{"compound": "CsSn2CN3H6Br6", "space_group": "R3, No. 146", "method": "r2SCAN+rVV10", "cell volume V (hexagonal axes, 57 atoms) [Å³]": 1268}
{"compound": "ReSeTe", "space_group": "P-1, No. 2", "method": "MACE-MPA-0+D3(BJ) (machine-learned potential)", "cell volume V [Å³]": 268.4, "number of atoms in the cell": 12}
{"compound": "MoSbF6", "space_group": "R-3, No. 148", "method": "DFT-r2SCAN", "cell volume V (hexagonal axes) [Å³]": 370.9, "number of atoms in the cell": 24}
{"compound": "cobalt chloride (CoCl2)", "space_group": "Pnnm, No. 58", "method": "r2SCAN+rVV10", "cell volume V (Z = 2) [Å³]": 116.1}
{"compound": "WMo3", "space_group": "Cmmm, No. 65", "method": "PET-MAD-S 1.6 (machine-learned potential)", "cell volume V (8 atoms) [Å³]": 126.9}
{"compound": "Ga4GeSb2Te", "space_group": "I-4, No. 82", "method": "DFT-r2SCAN", "cell volume V (Z = 2) [Å³]": 442.9, "volume per atom [Å³]": 27.68}
{"compound": "Eu2Os3Al10", "space_group": "P4/mbm, No. 127", "method": "PBE+U", "cell volume V (Z = 2) [Å³]": 531.9}
{"compound": "ZnAlON", "space_group": "Pmc21", "method": "r2SCANh", "cell volume V [Å³]": 87.68, "number of formula units Z": 2, "volume per atom [Å³]": 10.96}
{"compound": "Cu2MoTe4", "space_group": "P-42m", "method": "rev-vdW-DF2", "cell volume V [Å³]": 195.8, "number of formula units Z": 1, "volume per atom [Å³]": 27.96}
{"compound": "Pt2AuCu3Pd2", "space_group": "Fmmm, No. 69", "method": "DFT-PBEsol", "cell volume V [Å³]": 445.1, "number of formula units Z": 4}
{"compound": "GaTi2GeTe2", "space_group": "P-4m2, No. 115", "method": "DFT-r2SCAN", "cell volume V [Å³]": 116.6, "number of formula units Z": 1, "volume per atom [Å³]": 19.44}
{"compound": "ZnPtW2S8", "space_group": "P4_2/mcm, No. 132", "method": "HSE06+D3", "cell volume V (24 atoms) [Å³]": 576.7}
{"compound": "Pd4AgGaP", "space_group": "P4/mmm, No. 123", "method": "DFT-PBEsol", "cell volume V (7 atoms) [Å³]": 103.9, "volume per atom [Å³]": 14.84}
{"compound": "Nb4AlC2", "space_group": "P6_3/mmc, No. 194", "method": "DFT-PBEsol", "cell volume V (Z = 2) [Å³]": 197.5}
{"compound": "NbMoN2", "space_group": "P-3m1, No. 164", "method": "DFT-PBEsol", "cell volume V (Z = 1) [Å³]": 40.72}
{"compound": "Nb", "space_group": "Im-3m", "method": "WC", "cell volume V (2 atoms) [Å³]": 35.44}
{"compound": "zinc blende mercury sulfide", "method": "DFT-r2SCAN", "cell volume V [Å³]": 209.4, "number of atoms in the cell": 8, "volume per atom [Å³]": 26.18}
{"compound": "BaCr2As2", "space_group": "I4/mmm", "method": "PET-OMat-S (machine-learned potential)", "remark": "not the ground state", "cell volume V [Å³]": 220.8, "number of formula units Z": 2}
{"compound": "YMn2Ga2", "space_group": "I4/mmm", "method": "DFT-PBEsol", "remark": "not the ground state", "cell volume V [Å³]": 166.3, "number of atoms in the cell": 10}
{"compound": "TlSrMn2Br8", "space_group": "P-3", "method": "r2SCAN+U+rVV10", "cell volume V [Å³]": 402.6, "number of formula units Z": 1, "volume per atom [Å³]": 33.55}
{"compound": "Sc2MnNi3", "space_group": "P6_3/mmc, No. 194", "method": "SCAN+rVV10", "remark": "doubtful", "cell volume V (Z = 2) [Å³]": 166.7}
{"compound": "RbAg2VSe3S", "space_group": "P1", "method": "DFT-r2SCAN", "cell volume V [Å³]": 244.5, "number of formula units Z": 1, "volume per atom [Å³]": 30.56}
{"compound": "YCuSn2", "space_group": "P4/nmm", "method": "DFT-r2SCAN", "cell volume V [Å³]": 179.4, "number of formula units Z": 2}
{"compound": "Hf5Ga3", "space_group": "P6_3/mcm, No. 193", "method": "DFT-PBEsol", "cell volume V (16 atoms) [Å³]": 303.9}